When HfRuGa2 [P21/m] is calculated with DFT-r2SCAN, the E_above_hull is 82 meV per atom, the cohesive energy per atom is 5.09 eV per atom, the DOS(E_F) is 0.48 per eV per atom, the Sommerfeld parameter γ from the bare DOS at E_F is 4.48 mJ/(mol K²), the density ρ is 10.73 g/cm^3 and the heat of formation with spin-orbit effects included is -0.505 eV per atom.

When La2PtAl3 [R-3m] is calculated with DFT-r2SCAN, the E_above_hull is 50 meV per atom, the cohesive energy per atom is 4.84 eV per atom, the DOS(E_F) is 0.46 per eV per atom, the Sommerfeld parameter γ from the bare DOS at E_F is 6.54 mJ/(mol K²), the density ρ is 7.24 g/cm^3 and the heat of formation with spin-orbit effects included is -0.778 eV per atom.

When Ca2Pd2Au15 [R-3m] is calculated with DFT-r2SCAN, the E_above_hull is 41 meV per atom, the cohesive energy per atom is 3.63 eV per atom, the DOS(E_F) is 0.29 per eV per atom, the Sommerfeld parameter γ from the bare DOS at E_F is 13.1 mJ/(mol K²), the density ρ is 14.74 g/cm^3 and the heat of formation with spin-orbit effects included is -0.290 eV per atom.

When Ga3AsSb2 [P3m1] is calculated with PET-OMAD-S (machine-learned potential), the entropy at 298.15 K is 223.02 J/(mol K).

When SrTiRuO6 [P2] is calculated with DFT-r2SCAN, the E_above_hull is 72 meV per atom, the cohesive energy per atom is 5.59 eV per atom, the DOS(E_F) is 0.21 per eV per atom, the Sommerfeld parameter γ from the bare DOS at E_F is 4.41 mJ/(mol K²) and the density ρ is 4.51 g/cm^3.

We ran PBEsol+DMFT on GeNb2SiSb2 [P-4m2] and found that its Sommerfeld coefficient γ is 3.240 mJ/(mol K²).

We ran PBEsol+DMFT on the Ni2SnAs(001) surface [Pmmn] (6.5 Å film) and found that its Sommerfeld coefficient γ is 5.864 mJ/(mol K²).

We ran DFT-r2SCAN on K3LuB24 [Amm2] and found that its E_above_hull is 0.0 meV per atom, its cohesive energy per atom is 5.75 eV per atom, its DOS(E_F) is 0.09 per eV per atom, its Sommerfeld parameter γ from the bare DOS at E_F is 5.9 mJ/(mol K²) and its density ρ is 3.13 g/cm^3.